{"formula": "Ga4PdRh2Sr", "sg": "R-3m, #166", "xc": "r2SCAN", "resistivity–mean free path product along the worst axis [×10⁻¹⁶ Ω m²]": 59.2}
{"formula": "AlZn3Ba3", "sg": "Cmcm, #63", "xc": "r2SCAN", "resistivity–mean free path product along the worst axis [×10⁻¹⁶ Ω m²]": 92.4}
{"formula": "Sn4Pt3RhCa2", "sg": "P-4m2, #115", "xc": "r2SCAN", "resistivity–mean free path product along the worst axis [×10⁻¹⁶ Ω m²]": 74.7}
{"formula": "Fe3Ni12Ga", "sg": "P4/mmm", "xc": "r2SCAN", "resistivity–mean free path product along the worst axis [×10⁻¹⁶ Ω m²]": 13.5, "current spin polarisation P [%]": 68}
{"formula": "WCr2CuO8", "sg": "Cmmm, #65", "xc": "r2SCAN+U", "resistivity–mean free path product along the worst axis [×10⁻¹⁶ Ω m²]": 241, "current spin polarisation P [%]": 100}
{"formula": "Bi4La5As", "sg": "I4/mmm, #139", "xc": "r2SCAN+rVV10", "resistivity–mean free path product along the worst axis [×10⁻¹⁶ Ω m²]": 258}
{"formula": "Rh6WSb", "sg": "P4/mmm, #123", "xc": "r2SCAN", "resistivity–mean free path product along the worst axis [×10⁻¹⁶ Ω m²]": 20.1}
{"formula": "IrZn8Ga2", "sg": "C2/m", "xc": "r2SCAN", "resistivity–mean free path product along the worst axis [×10⁻¹⁶ Ω m²]": 21.6}
{"formula": "Al3IrZr2", "sg": "P6_3/mmc, #194", "xc": "r2SCAN", "resistivity–mean free path product along the worst axis [×10⁻¹⁶ Ω m²]": 35.2, "current spin polarisation P [%]": -2}
{"formula": "Ga2RhSc3", "sg": "P4/mmm, #123", "xc": "r2SCAN", "resistivity–mean free path product along the worst axis [×10⁻¹⁶ Ω m²]": 20.5}
{"formula": "Rh2CoZr6", "sg": "Amm2, #38", "xc": "r2SCAN", "resistivity–mean free path product along the worst axis [×10⁻¹⁶ Ω m²]": 39.6}
{"formula": "In2Au8Sb", "sg": "C2/m, #12", "xc": "r2SCAN", "resistivity–mean free path product along the worst axis [×10⁻¹⁶ Ω m²]": 18.6}